First-principles data

PbSnSSe (R3m, No. 160)
functional: PBE+SOC
unit cell volume (hexagonal axes): 327.3 Å³
number of formula units Z: 3

TaAs (I41md)
functional: SCAN
cell volume V: 136.0 Å³
number of atoms in the cell: 8

α-Ca
functional: DFT (r2SCAN)
unit-cell volume (4 atoms): 172.5 Å³

Hf5W2 (R-3m, No. 166)
functional: PET-MAD-S 1.6 (machine-learned potential)
volume of the conventional unit cell (hexagonal axes, Z = 3): 417.3 Å³

BeZn2SeS2 (P3m1, No. 156)
functional: SOGGA11
volume of the conventional unit cell: 115.1 Å³
number of atoms in the cell: 6
volume per atom: 19.18 Å³

FeRu (P4/nmm, No. 129)
functional: MACE-MPA-0 (machine-learned potential)
volume of the unit cell: 102.1 Å³
number of formula units Z: 4

Mg3Zr5Ni2Cd2 (F-43m, No. 216)
functional: DFT (r2SCAN)
volume of the unit cell (Z = 8): 1954 Å³

Pd3Al (Cmmm, No. 65)
functional: DFT-PBEsol
unit cell volume (8 atoms): 114.6 Å³
volume per atom: 14.32 Å³